Computed values

AgZnGaTe3 (Cm) was studied in r2SCAN+rVV10, where its net magnetic moment per formula unit equals 0.00 μB. Within LDA, Fe2Ni9As (P4/mmm) (remark: another spin order may be lower) is found to have a net magnetic moment per formula unit of 10.02 μB. Within r2SCAN, TaNbB2 (Amm2) is found to have a net magnetic moment per formula unit of 0.00 μB. nickel arsenate (Ni3(AsO4)2) (Cmce) was studied in r2SCAN+U, where its net magnetic moment per formula unit equals 2.00 μB.